Calculated properties

Ag2ScInO4 [P-3m1, trigonal], Ag vacancy (V_Ag), in equilibrium with the phases into which the crystal would decompose; r2SCAN with HSE06 band edges; formation energy E_f of the defect with charge 0 for a Fermi level at the top of the valence band: 2.36 eV; formation energy E_f of the defect with charge -1 for a Fermi level at the top of the valence band: 2.46 eV
tetragonal double perovskite Sr2GaSbO6, Sr vacancy (V_Sr), in the growth that favours it most; r2SCAN with HSE06 band edges; formation energy E_f of the defect with charge +2 for a Fermi level at the top of the valence band: 4.46 eV; formation energy E_f of the defect with charge -1 for a Fermi level at the top of the valence band: 5.49 eV; formation energy E_f of the defect with charge -2 for a Fermi level at the top of the valence band: 6.52 eV
KLYF [P21/c, monoclinic], interstitial F (F_i), in the growth that favours it most; r2SCAN with HSE06 band edges; formation energy E_f of the defect with charge 0 for a Fermi level at the top of the valence band: 1.73 eV; formation energy E_f of the defect with charge -1 for a Fermi level at the top of the valence band: 4.03 eV
perovskite calcium zirconium sulfide, interstitial S (S_i), in the growth that favours it most; r2SCAN with HSE06 band edges; formation energy E_f of the defect with charge +6 for a Fermi level at the top of the valence band: -0.32 eV; formation energy E_f of the defect with charge +3 for a Fermi level at the top of the valence band: 0.10 eV; formation energy E_f of the defect with charge +2 for a Fermi level at the top of the valence band: 0.27 eV; formation energy E_f of the defect with charge 0 for a Fermi level at the top of the valence band: 1.43 eV; formation energy E_f of the defect with charge -2 for a Fermi level at the top of the valence band: 5.30 eV
BVO [Pbcn, orthorhombic], Ni substitutional on vanadium (Ni_V), in the growth that favours it most; r2SCAN with HSE06 band edges (remark: further charges may be stable); formation energy E_f of the defect with charge +2 for a Fermi level at the top of the valence band: 0.95 eV; formation energy E_f of the defect with charge +1 for a Fermi level at the top of the valence band: 2.07 eV; formation energy E_f of the defect with charge 0 for a Fermi level at the top of the valence band: 3.50 eV; formation energy E_f of the defect with charge -1 for a Fermi level at the top of the valence band: 4.12 eV; formation energy E_f of the defect with charge -2 for a Fermi level at the top of the valence band: 5.41 eV
BiTeI [P21/m], I vacancy, in equilibrium with the phases into which the crystal would decompose; r2SCAN+rVV10 with HSE06 band edges; formation energy E_f of the defect with charge +1 for a Fermi level at the top of the valence band: 0.02 eV
Zn2WO4 [C2/c, monoclinic], Li substitutional on Zn (Li_Zn), in the growth that favours it most; r2SCAN with HSE06 band edges; formation energy E_f of the defect with charge +1 for a Fermi level at the top of the valence band: -0.05 eV; formation energy E_f of the defect with charge 0 for a Fermi level at the top of the valence band: 0.95 eV; formation energy E_f of the defect with charge -1 for a Fermi level at the top of the valence band: 1.74 eV
cassiterite (stannic oxide), Li substitutional on Sn (Li_Sn), in the growth that favours it most; r2SCAN with HSE06 band edges (remark: further charges may be stable); formation energy E_f of the defect with charge -1 for a Fermi level at the top of the valence band: 7.60 eV; formation energy E_f of the defect with charge -2 for a Fermi level at the top of the valence band: 9.11 eV; formation energy E_f of the defect with charge -3 for a Fermi level at the top of the valence band: 11.23 eV